First-principles data

Crystal & Symmetry & Functional & Result \\
\hline
O5 Ta1 V1 & No. 12 & PBE+U & cell volume V (28 atoms) 367.3 Å³ \\
As6 Ba1 Ca8 & No. 148 & GGA-PBEsol & cell volume (hexagonal axes) 1306 Å³; number of formula units Z 3; volume per atom 29.02 Å³ \\
Cd2 La1 N4 Ta1 & No. 119 & GGA-PBEsol & volume of the unit cell 223.2 Å³; number of atoms in the cell 16 \\
Ba1 Ga2 Hg1 Zn1 & No. 44 & r2SCAN+SOC & unit cell volume (10 atoms) 234.4 Å³ \\
Br3 Cl1 Cs1 O1 V1 & No. 1 & HSE & unit cell volume (Z = 1) 237.6 Å³ \\
Sn2Se3Te & P3m1 & rev-vdW-DF2 & cell volume 170.6 Å³; number of formula units Z 1; volume per atom 28.44 Å³ \\
Ag1 S4 Sc1 Ti1 & No. 74 & r2SCAN+rVV10 & unit cell volume (Z = 4) 570.9 Å³ \\
Hg3 S4 Se2 Zn3 & No. 156 & WC & unit cell volume 280.8 Å³; number of atoms in the cell 12 \\
ZrTe2 & Fd-3m & r²SCAN & cell volume V 1559 Å³; number of atoms in the cell 48 \\
Ir2 Ni1 Ru1 Si8 & No. 47 & r²SCAN & unit cell volume (12 atoms) 174.6 Å³; volume per atom 14.55 Å³ \\
MgFe2P & Pnma & GGA-PBE & volume of the conventional unit cell (16 atoms) 208.8 Å³; volume per atom 13.05 Å³ \\
Zr2AuZn & I4/mmm & r²SCAN & volume of the conventional unit cell 151.1 Å³; number of formula units Z 2 \\
Cd1 Ni3 & No. 194 & MACE-MPA-0 (machine-learned potential) & unit cell volume (8 atoms) 104.4 Å³; volume per atom 13.05 Å³ \\
PtAg7 & Fm-3m & r²SCAN & unit cell volume (32 atoms) 540.5 Å³ \\
Al1 Ge1 Y1 & No. 63 & LDA & conventional cell volume 230.4 Å³; number of formula units Z 4; volume per atom 19.20 Å³ \\
spinel CuGa2O4 & - & GGA-PBEsol & unit cell volume (56 atoms) 577.5 Å³ \\